PbBaBr2Cl2 (Pc, no. 7) was studied in r2SCAN meta-GGA, where its unit cell volume equals 361.3 Å³, its number of atoms in the cell equals 12 and its volume per atom equals 30.11 Å³.
Within GGA-PBEsol, Pt4Zr3As4 (I-42m, no. 121) is found to have a unit cell volume of 449.2 Å³ and a number of formula units Z of 2.
Within r2SCAN+rVV10, BaZnBF7 (P21, no. 4) is found to have a unit cell volume of 252.0 Å³ and a number of atoms in the cell of 20.
delta-LiV2O5 (Cmcm) was studied in r2SCAN meta-GGA, where its unit cell volume (32 atoms) equals 397.4 Å³.
RbSbP2S6 (P21, no. 4) was studied in r2SCAN+rVV10, where its unit cell volume (Z = 2) equals 507.0 Å³.
InLa2Te (Cmcm, no. 63) was studied in r2SCAN+D4, where its unit cell volume (Z = 4) equals 536.5 Å³ and its volume per atom equals 33.53 Å³.
InCu3Au (Imma, no. 74) was studied in GGA-PBEsol, where its unit cell volume (Z = 4) equals 287.9 Å³.
Within PET-MAD-S 1.6+D3(BJ) (machine-learned potential), CsGeBr2Cl (Cm, no. 8) is found to have a unit cell volume (10 atoms) of 338.5 Å³.
Within GGA-PBEsol, BiSc4Sb3Te4 (I4mm, no. 107) is found to have a unit cell volume (Z = 2) of 628.3 Å³.
AuSr2O2Cl (R-3m, no. 166) was studied in vdW-DF2, where its unit cell volume (hexagonal axes, 18 atoms) equals 426.9 Å³ and its volume per atom equals 23.72 Å³.
Within PET-MAD-S 1.6+D3(BJ) (machine-learned potential), CdCs2H4 (I4/mmm, no. 139) is found to have a unit cell volume (14 atoms) of 273.2 Å³.
BaGe2NbN5 (P21/c) was studied in r2SCAN+rVV10, where its unit cell volume (36 atoms) equals 536.4 Å³.